When cubic RePd7 (Fm-3m, cubic) is calculated with r²SCAN, the cell volume (Z = 4) is 473.9 Å³ and the volume per atom is 14.81 Å³.
When monoclinic Al4PSbAs2 (Pm, monoclinic) is calculated with RPBE, the cell volume is 199.1 Å³ and the number of formula units Z is 1.
We ran HSE on orthorhombic Sc2GeS4 (Pnma, orthorhombic) and found that its cell volume (Z = 4) is 586.6 Å³.
When orthorhombic HfNiIr2 (Cmcm, orthorhombic) is calculated with r²SCAN, the cell volume (16 atoms) is 233.8 Å³ and the volume per atom is 14.61 Å³.
We ran MACE-MPA-0 (machine-learned potential) on rhombohedral Mg5ZnS3Se3 (R3, rhombohedral) and found that its cell volume (hexagonal axes, 36 atoms) is 884.5 Å³.
When tetragonal FrCsS (P4/nmm, tetragonal) is calculated with rev-vdW-DF2, the cell volume (Z = 2) is 271.9 Å³.
We ran GGA-PBEsol on tetragonal ReRu2Sb (I4/mmm, tetragonal) and found that its cell volume (Z = 2) is 122.3 Å³.
We ran GGA-PBE on La2Os2Ir3B4 (Fmmm) and found that its cell volume is 643.7 Å³, its number of atoms in the cell is 44 and its volume per atom is 14.63 Å³.
We ran PET-OMAD-S (machine-learned potential) on monoclinic VMo3B4 (Pm, monoclinic) and found that its cell volume (Z = 1) is 78.97 Å³.
When triclinic C15H10ClNO4S (P-1, triclinic) is calculated with r2SCAN+rVV10, the cell volume (Z = 2) is 666.9 Å³.
We ran r2SCAN+rVV10 on orthorhombic La2C (Cmce, orthorhombic) and found that its cell volume is 330.1 Å³, its number of formula units Z is 4 and its volume per atom is 27.51 Å³.
When SnGeSi2 (I-42d) is calculated with r²SCAN, the cell volume (16 atoms) is 385.9 Å³.